Calculated properties

formula; symmetry; system; theory; V/N [Å^3/atom]
Y6AuSe5; #12; -; r²SCAN; 24.5
AuGeSb; #216; +1% uniaxial strain parallel to [110]; MACE-MPA-0 (machine-learned potential); 24.0
Sr2AlNbO6; Fm-3m; +2% biaxial strain in the (111) plane; PET-OMAD-S (machine-learned potential); 12.1
Mg2Zn3SSe4; #160; -0.8% biaxial strain parallel to (10-10); GGA-PBEsol; 22.9